{"formula": "FeGeO3 clinopyroxene", "sg": "C2/c", "case": "double counting: following, bands: pbesol, kelvin: 1000, wavelength: 633", "xc": "PBEsol+DMFT at 1000 K with no U on the anions, paramagnetic, at long wavelengths", "DMFT refractive index n in the long-wavelength limit": 2.01}